First-principles data

| Compound | Space group | Case | Theory | Result |
|---|---|---|---|---|
| Bi₄Cs₅LaTe₁₀ | Cmcm | - | r²SCAN+rVV10 | volume per atom 41 Å^3/atom |
| trizinc divanadate (Zn₃V₂O₈) | Cmce | conduction-band electrons | r²SCAN + spin-orbit coupling | Seebeck coefficient (1e+18 cm⁻³ doping, 900 K) -843 μV/K; Seebeck coefficient (1e+19 cm⁻³ doping, 900 K) -645 μV/K; Seebeck coefficient (1e+20 cm⁻³ doping, 900 K) -446 μV/K; Seebeck coefficient (1e+21 cm⁻³ doping, 900 K) -249 μV/K |
| Ir₃TiZn₂ | Cmmm | - | r²SCAN | average interband dielectric loss factor ε″ over the 800–2500 nm band 20 |
| NbTa₂ | I4/mmm | - | LAK | theoretical energy band gap 0.0 eV |
| orthorhombic RuAs₂(010) with a trigonal SiO₂(10-10) overlayer | - | - | r²SCAN+rVV10 | minimum atom–atom distance between film and substrate 2.11 Å |
| ordered Cs₀.₅Li₀.₅Br | P4/nmm | p-type conduction | HSE06 + spin-orbit coupling | Seebeck coefficient (1e+18 cm⁻³ doping, 900 K) 744 μV/K; Seebeck coefficient (1e+19 cm⁻³ doping, 900 K) 546 μV/K; Seebeck coefficient (1e+20 cm⁻³ doping, 900 K) 348 μV/K; Seebeck coefficient (1e+21 cm⁻³ doping, 900 K) 153 μV/K |
| AsCsS | C2/m | - | r²SCAN+rVV10 shifted to the HSE06 gap | theoretical E_onset − E_g 0.05 eV; absorption threshold for vertical transitions at α = 10 μm⁻¹ 1.25 eV; 589 nm absorption coefficient due to k-conserving transitions 3.2 per μm; theoretical maximum power conversion efficiency of a 0.5 μm thick solar cell from direct absorption 30.8 % |
| Ba₂BiNdO₆ | C2/m | - | r²SCAN | total (electronic + ionic) dielectric constant 23 |
| InN₄ScY₂ | P4mm | (001)-plane biaxial strain: +1% | SCAN | energy relative to the unstrained structure 2.727 meV atom⁻¹; average in-plane stress (tensile positive) 3.084 GPa |
| RbMnP2O7 | P21/c | - | r²SCAN+U | effective electron mass in the b direction 0.78 m_0; m_e* along a 1.7 m_0 |
| Sc3Pd2Ag3 | P-62m | - | r²SCAN | width of the energy range where the principal components of Re ε differ in sign 0.00 eV; average interband dielectric loss factor ε″ over the 800–2500 nm band 35 |
| IrI4 | C2/m | - | r²SCAN+rVV10 | Ir 5d electron count per atom (filled states) 7.8; occupied Ir 5d band center relative to the valence band maximum -2.56 eV; I 5p electron count per atom (filled states) 5.0; occupied I 5p band center relative to the valence band maximum -2.71 eV |
| Ag₂In₄Zr₃ | C2/m | - | r²SCAN | V_zz at the Ag nucleus 1.89 ×10²¹ V/m²; Ag-site field-gradient asymmetry parameter 0.34 |
| PbS₈Zr₄ | R-3m | - | HSE06 | theoretical fundamental gap including spin–orbit effects 0.00 eV |
| Fe₄NbRu | F-43m | - | TM | density of electronic states g(E) within roughly 0.2 eV on either side of the Fermi level 1.085 states/eV per atom; spin polarization near the Fermi level -22.77 %; largest local spin magnetic moment μ_spin 1.751 μ_B |
| Ta2WB2 | P4/mbm | (111) surface | r²SCAN | E_vac − E_F 4.6 eV |
| Cu2Ta4O11 | C2/c | (10-1) surface | r²SCAN | surface formation energy 1.1 J/m^2 |
| chalcopyrite copper gallium ditelluride | - | V_Cu | r²SCAN+rVV10 with HSE06 band edges | trap level E_t − E_v (-/0) 0.03 eV |
| CLa₂RuZn | P4/mmm | - | r²SCAN | absorption cross section per unit volume of a small sphere in water from 400 to 700 nm 22 μm²/μm³; absorption cross section per unit volume of a small sphere in water from 700 to 1350 nm 4.7 μm²/μm³ |
| FeMgO₁₀Ti₄ | Amm2 | - | r²SCAN+U | DOS effective mass m_d* of the conduction band 7.1 m_0; effective density of states for electrons at room temperature 4.7e+20 cm⁻³; energy separation to the next conduction band of the same spin 0.02 eV; effective hole mass for density of states calculations 18 m_0; effective valence band density of states (300 K) 1.8e+21 cm⁻³; spacing between the uppermost valence band and the next one of like spin 1.37 eV |
| Dy₂S₅Sn | Pbam | - | r²SCAN shifted to the HSE06 gap | refractive index n_a at 589 nm 3.34; refractive index at 589 nm for light polarized along b 3.33; refractive index n_c at 589 nm 3.11 |
| AgNi₄Ta | F-43m | - | r²SCAN | V_zz at the Ta nucleus 0.00 ×10²¹ V/m²; V_zz at the Ni nucleus -3.73 ×10²¹ V/m²; Ni-site field-gradient asymmetry parameter 0.00; Ni quadrupolar coupling magnitude 14.6 MHz; frequency of the uppermost Ni NQR line 7.30 MHz; V_zz at the Ag nucleus 0.00 ×10²¹ V/m² |
| Mo₈Ni | I4/mmm | - | PBEsol | volume per atom 15 Å^3/atom |
| TlFe2AuI8 | C2/m | - | r²SCAN+U+rVV10 | net spin moment 0.0 μ_B/atom |